DFT results

Within DFT-PBEsol, SrLuAuS3 (space group Cmcm) (remark: without LO-TO splitting) is found to have a top zone-centre optical mode of 313 1/cm.
Within PET-OMat-S (machine-learned potential), SnSi4C (space group Imm2) (at 8 GPa) (remark: without LO-TO splitting) is found to have a top zone-centre optical mode of 587 1/cm.
Within r2SCAN+rVV10, Zn3In2Se6 (space group R3) (remark: without LO-TO splitting) is found to have a top zone-centre optical mode of 238 1/cm.
Within DFT-r2SCAN, TaAu (space group P4/nmm) (remark: without LO-TO splitting) is found to have a top zone-centre optical mode of 183 1/cm.
Ca2AuO2Cl (space group R-3m) was studied in MACE-MPA-0+D3(BJ) (machine-learned potential) (remark: without LO-TO splitting), where its top zone-centre optical mode equals 496 1/cm.
Within DFT-PBEsol, Mn5Co (space group P-62m) (remark: without LO-TO splitting) is found to have a top zone-centre optical mode of 298 1/cm.
RbNbO3 (rubidium niobate) (space group Cc) was studied in DFT-r2SCAN (remark: without LO-TO splitting), where its top zone-centre optical mode equals 843 1/cm.
Within DFT-r2SCAN, Mn3C (trimanganese carbide) (space group Pnma) (remark: without LO-TO splitting) is found to have a top zone-centre optical mode of 579 1/cm.
Within DFT-r2SCAN, pseudowollastonite-type strontium metasilicate (remark: without LO-TO splitting) is found to have a top zone-centre optical mode of 1148 1/cm.
Within DFT-r2SCAN, K2HgPbO4 (space group P2/m) (remark: without LO-TO splitting) is found to have a top zone-centre optical mode of 460 1/cm.
LiYPdSi (space group F-43m) was studied in DFT (LDA) (remark: without LO-TO splitting), where its top zone-centre optical mode equals 364 1/cm.
Within DFT-r2SCAN, Co3InSnS2 (space group R-3m) (remark: without LO-TO splitting) is found to have a top zone-centre optical mode of 425 1/cm.
Y2ScIn3Se6 (space group C2/m) was studied in r2SCAN+rVV10 (remark: without LO-TO splitting), where its top zone-centre optical mode equals 231 1/cm.
Within DFT-r2SCAN, YAgOS (space group R-3m) (remark: without LO-TO splitting) is found to have a top zone-centre optical mode of 488 1/cm.
Within SevenNet-l3i5 (machine-learned potential), Au3Ag2 (space group C2/m) (remark: without LO-TO splitting) is found to have a top zone-centre optical mode of 137 1/cm.
Within HSEsol, chalcopyrite zinc tin diphosphide (remark: without LO-TO splitting) is found to have a top zone-centre optical mode of 369 1/cm.
Within DFT-r2SCAN, SnSi2 (space group P2/m) (remark: without LO-TO splitting) is found to have a top zone-centre optical mode of 458 1/cm.
Within DFT-PBEsol, Li3GaN2 (lithium gallium nitride) (space group Ia-3) ((110) biaxial strain, ε∥ = -3%, ε⊥ = 0) (remark: without LO-TO splitting) is found to have a top zone-centre optical mode of 792 1/cm.
Within DFT-r2SCAN, RbScO2 (space group R-3m) (remark: without LO-TO splitting) is found to have a top zone-centre optical mode of 526 1/cm.
HoCr2Si2 (space group I4/mmm) was studied in DFT-r2SCAN (remark: without LO-TO splitting), where its top zone-centre optical mode equals 413 1/cm.
D019 Fe3Sn (space group P6_3/mmc) (-1% uniaxial deformation along [1-100]) was studied in DFT-PBEsol (remark: without LO-TO splitting), where its top zone-centre optical mode equals 279 1/cm.
Within DFT-r2SCAN, YTiF6 (space group Fm-3m) (remark: doubtful: the run may have ended in a false, metastable or unconverged electronic or spin state; without LO-TO splitting) is found to have a top zone-centre optical mode of 710 1/cm.
ordered In0.5Ga0.25Al0.25As0.75P0.25 (space group Cm) (biaxially strained by +2% in the (001) plane) was studied in DFT-PBEsol (remark: without LO-TO splitting), where its top zone-centre optical mode equals 337 1/cm.
Sn3SeTe2 (space group P3m1) was studied in DFT (LDA) (remark: without LO-TO splitting), where its top zone-centre optical mode equals 145 1/cm.
Within SevenNet-l3i5 (machine-learned potential), CaRhCl6 (space group R-3m) (remark: doubtful: it relaxed to a cell whose proportions differ from the given one's by over 8%; without LO-TO splitting) is found to have a top zone-centre optical mode of 306 1/cm.
Within DFT-HSE06, LiRuF6 (space group P312) (biaxially strained by -1.2% in the (0001) plane) (remark: without LO-TO splitting) is found to have a top zone-centre optical mode of 678 1/cm.
Mg2Ir3Zn3 (space group Amm2) was studied in PET-MAD-S 1.6 (machine-learned potential) (remark: without LO-TO splitting), where its top zone-centre optical mode equals 363 1/cm.
Within DFT-r2SCAN, ordered Mg0.4Cd0.4Hg0.2Te (space group R3m) (remark: without LO-TO splitting) is found to have a top zone-centre optical mode of 272 1/cm.
CaF2-type nickel disilicide was studied in HISS (remark: without LO-TO splitting), where its top zone-centre optical mode equals 347 1/cm.
Ni6GaAl5 (space group Cmmm) was studied in SevenNet-0 (machine-learned potential) (remark: without LO-TO splitting), where its top zone-centre optical mode equals 320 1/cm.
Within MACE-MPA-0 (machine-learned potential), BaAuSi3 (space group I4mm) (remark: without LO-TO splitting) is found to have a top zone-centre optical mode of 291 1/cm.
Within r2SCAN+D3(BJ), LaScO3 (lanthanum scandium oxide) (space group P6_3/mmc) (remark: without LO-TO splitting) is found to have a top zone-centre optical mode of 703 1/cm.